Calculations on orthorhombic SrNiPaS3 in Cmcm, No. 63 with r²SCAN yield a CBM effective mass of 2.30 m_e.

Calculations on tetragonal MgAu7 in I4/mmm, No. 139 with r²SCAN yield an Au–Au nearest-neighbor distance of 2.89 Å and a distance between the nearest magnesium and gold atoms of 2.89 Å.

Calculations on I4/mcm TiSb2(101) on Pnma CaSnO3(100) with r²SCAN+rVV10 with HSE06 band edges (remark: this method failed a lab check: a barrier's change between two metals on one substrate) yield an n-type Schottky barrier of 0.312 eV and a p-type Schottky barrier of 3.90 eV.

With HSE, we obtain for the (11-20) surface of SrMnSeO6 in P312 (ending in O over O and O, from the bulk band edges) a valence band maximum below the vacuum level of 8.36 eV.

Calculations on triclinic C16H12N2NiO5 in P-1, No. 2 with r²SCAN+rVV10 yield a bulk modulus K of 14 GPa.

Calculations on rhombohedral KSmS2 in R-3m, No. 166 with full matrix elements in PBEsol, on HSE06's bands yield an electron mobility calculated with full electron–phonon matrix elements of 33 cm² V⁻¹ s⁻¹.

Calculations on triclinic CuC4NH3I in P-1, No. 2 with r²SCAN+rVV10 yield a distance between the nearest carbon and hydrogen atoms of 1.08 Å, a distance between the nearest carbon and nitrogen atoms of 1.33 Å, a distance between the nearest copper and nitrogen atoms of 2.00 Å and a distance between the nearest copper and iodine atoms of 2.59 Å.

With r²SCAN+rVV10, we obtain for C14H20Co3N22O10 in P-1 a volume of 10.7 A^3/atom.

With PET-OMat-S (machine-learned potential), we obtain for ZrCoNiZn in F-43m an E_form of -0.33 eV/atom.

Calculations on PdO2 in P42/mnm with r²SCAN yield a volume of 10.7 A^3/atom.

Calculations on trigonal GdGeSbO6 in P312, No. 149 with r²SCAN yield a calculated electronic band gap of 4.29 eV.

With r²SCAN+rVV10, we obtain for monoclinic C4H13Na5O16P2 in C2/c, No. 15 an E_hull of 75 meV/atom, a cohesive energy of 4.45 eV/atom and a ρ_calc of 2.10 g/cm3.

With r²SCAN, we obtain for rhombohedral RhPd3Pt3 in R-3, No. 148 a J_s of 0.40 T and a spin polarization P at the Fermi energy of -20 %.

Calculations on rhombohedral Zr3Co7Cu2 in R-3m, No. 166 with r²SCAN yield a Co–Co nearest-neighbor distance of 2.37 Å, a distance between the nearest cobalt and copper atoms of 2.46 Å, a distance between the nearest zirconium and cobalt atoms of 2.75 Å and a distance between the nearest zirconium and copper atoms of 2.75 Å.

With r²SCAN, we obtain for cubic K2FeIO6 in Fm-3m, No. 225 a mean local plus induced spin moment per Fe atom of 4.88 Bohr magnetons.

With r²SCAN+rVV10, we obtain for Te at the Sb position (site 2 of 2) in a sheet of InSbSe (1/12 substitution) (remark: doubtful) a WF of 3.77 eV.